{"formula": "Ru3TbB2", "sg": "P6/mmm, No. 191", "xc": "r2SCAN", "L*": 74, "a* coordinate in CIELAB color space": 10, "CIELAB yellow-blue coordinate b*": 3, "C* (CIELAB color)": 10}
{"formula": "Y5TeSe5", "sg": "C2/m", "xc": "r²SCAN+rVV10", "L*": 35, "a* coordinate in CIELAB color space": 11, "CIELAB yellow-blue coordinate b*": -18, "C* (CIELAB color)": 21}